* orthorhombic In2NaI3 [Immm]: GGA-PBEsol conventional cell volume (12 atoms) 450.5 Å³